DFT results

r2SCAN+D3(BJ) predicts that a sheet of C3N2H4I [C2/m] (1 layer) has a cleavage energy of 0.3 J/m2.